DFT results

Calculations on tetragonal In2Ga3AlP6 (space group P-4m2, no. 115) with GGA-PBEsol yield a volume of 21.8 Å³ per atom.